Simulation summary

GGA-PBE gives zirconium silicate (space group Pmc2<sub>1</sub>) a unit-cell volume of 210.3 Å³ and a number of formula units Z of 2.
optPBE-vdW predicts that In<sub>3</sub>Al<sub>2</sub>BP<sub>6</sub> (space group P3m1) has a unit-cell volume of 267.5 Å³ and a number of formula units Z of 1.
SevenNet-0 (machine-learned potential) predicts that CoNiAlSi2 (space group P21/m) has a unit-cell volume (10 atoms) of 127.0 Å³ and a volume per atom of 12.70 Å³.
GGA-PBEsol gives MgPrZn (space group P-62m) a unit-cell volume (Z = 3) of 206.4 Å³.
GGA-PBEsol gives RbYS<sub>2</sub> (space group R-3m) a unit-cell volume (hexagonal axes) of 317.2 Å³ and a number of formula units Z of 3.
r²SCAN+U predicts that BaLaYMnO<sub>6</sub> (space group P2<sub>1</sub>) has a unit-cell volume (20 atoms) of 270.0 Å³.
HSE12s+SOC gives SrZn<sub>4</sub>Ge<sub>3</sub> (space group P4/mmm) a unit-cell volume of 158.3 Å³, a number of atoms in the cell of 8 and a volume per atom of 19.79 Å³.
r²SCAN predicts that In<sub>2</sub>Ga<sub>5</sub>P<sub>7</sub> (space group R3m) has a unit-cell volume (hexagonal axes, Z = 3) of 913.8 Å³.